Simulation summary

DFT (PBEsol) predicts that cubic rhenium(VI) oxide (space group No. 221) (remark: doubtful) has an EPC constant λ of 0.186 and an electronic mean free path ℓ at 300 K of 28.23 nm.